Task: estimate the r²SCAN+U result for MgTiV(PO4)3 (Cc).
Answer: elastic shear modulus 60.1 GPa, Young's modulus (Y) 157 GPa, transverse contraction ratio 0.31, volumetric mass density 3.13 g/cm3, bulk modulus 136 GPa and universal anisotropy index A^U 0.14